With r2SCAN, we obtain for YRhSi (space group Pnma, No. 62) a unit cell volume of 215.9 Å³, a number of atoms in the cell of 12 and a volume per atom of 17.99 Å³.
With LDA, we obtain for CaMgZn2In (space group I-4m2) (remark: doubtful: it relaxed to a cell whose proportions differ from the given one's by over 8%) a unit cell volume of 207.8 Å³, a number of formula units Z of 2 and a volume per atom of 20.78 Å³.
Calculations on TiNb2MoN4 (space group R3m, No. 160) with r2SCAN yield a unit cell volume (hexagonal axes, Z = 3) of 246.0 Å³.
With SevenNet-0 (machine-learned potential), we obtain for AuAlAsBr (space group R3m) a unit cell volume (hexagonal axes, Z = 3) of 314.7 Å³ and a volume per atom of 26.22 Å³.
With PBE, we obtain for LaLuSe3 (space group P21/m) a unit cell volume (Z = 2) of 301.5 Å³.
Calculations on Pt2Ge (space group I4/mmm, No. 139) with PET-OMAD-S (machine-learned potential) yield a unit cell volume (6 atoms) of 98.44 Å³ and a volume per atom of 16.41 Å³.
Calculations on Zr2TiZn3 (space group P4/mmm) with HSE06 yield a unit cell volume of 104.5 Å³, a number of formula units Z of 1 and a volume per atom of 17.42 Å³.
Calculations on FeVTe2 (space group P-3m1, No. 164) with r2SCAN yield a unit cell volume of 89.92 Å³, a number of formula units Z of 1 and a volume per atom of 22.48 Å³.